Within r2SCAN, MnFeBeSi in F-43m (no spin) is found to have a shear elastic modulus of 109 GPa and a Young's modulus E of 284 GPa.

Within r2SCAN, Ba₂Sr₂Hg₃O₇ in R-3m, No. 166 is found to have a shear elastic modulus of 13 GPa and a Young's modulus E of 35 GPa.

Within r2SCAN, cubic perovskite RbCdF₃ is found to have a shear elastic modulus of 26 GPa and a Young's modulus E of 70 GPa. In experiments on RbCdF3 (Pm-3m), the shear modulus is 25.7 GPa (perovskite (cubic), 298 K, Hill average from single-crystal constants, ultrasonic pulse).

Within PBE, GdPt₈ in R-3m, No. 166 is found to have a shear elastic modulus of 51 GPa and a Young's modulus E of 139 GPa.

Within r2SCAN, LuZnAl in P-6m2, No. 187 is found to have a shear elastic modulus of 69 GPa and a Young's modulus E of 162 GPa.

Mg₃Hf₂Nb₂S₈ in Cm, No. 8 was studied in r2SCAN, where its shear elastic modulus equals 71 GPa and its Young's modulus E equals 172 GPa.

BaFe4S5 in Imma was studied in r²SCAN+rVV10, where its shear elastic modulus equals 14 GPa and its Young's modulus E equals 37 GPa.

Within r2SCAN, Gd4IrAu3 in Im-3m is found to have a shear elastic modulus of 32 GPa and a Young's modulus E of 87 GPa.

Fe₂TiAl in Fm-3m, No. 225 was studied in r2SCAN, where its shear elastic modulus equals 113 GPa and its Young's modulus E equals 283 GPa.

Within r2SCAN, In₃GaAl₂O₉ in Cm, No. 8 is found to have a shear elastic modulus of 90.4 GPa and a Young's modulus E of 236 GPa.

K₂TaSbO₆ in Fm-3m, No. 225 was studied in PBE, where its shear elastic modulus equals 116 GPa and its Young's modulus E equals 283 GPa.

Pd₅TlSb in P4/mmm, No. 123 was studied in r2SCAN, where its shear elastic modulus equals 45 GPa and its Young's modulus E equals 123 GPa.

Within r²SCAN+rVV10, LiAsF6 in R-3 is found to have a shear elastic modulus of 25 GPa and a Young's modulus E of 58 GPa.

CsAlGe3O8 in P-1 was studied in r²SCAN+rVV10, where its shear elastic modulus equals 52 GPa and its Young's modulus E equals 134 GPa.

Within r2SCAN, PdSbO₄ in I4₁md, No. 109 is found to have a shear elastic modulus of 66 GPa and a Young's modulus E of 178 GPa.

Within r2SCAN, KNaCuAu₃ in R3m, No. 160 is found to have a shear elastic modulus of 26 GPa and a Young's modulus E of 69 GPa.